Crystal & Space group & Method & Remark & Result \\
\hline
ZnSiO3 & C2/m & DFT (PBE) & - & unit cell volume (Z = 4) 197.4 Å³; volume per atom 9.868 Å³ \\
rhombohedral Pt4GeSi3 & R3m, no. 160 & DFT (PBE) & - & unit cell volume (hexagonal axes, 24 atoms) 374.0 Å³ \\
monoclinic PdCu2Sn4 & C2/m, no. 12 & HSE06 hybrid DFT & - & unit cell volume (Z = 2) 281.6 Å³ \\
Se8Te3O & C2 & r2SCAN+rVV10 & doubtful: it relaxed to a cell whose proportions differ from the given one's by over 8% & unit cell volume 686.9 Å³; number of formula units Z 2; volume per atom 28.62 Å³ \\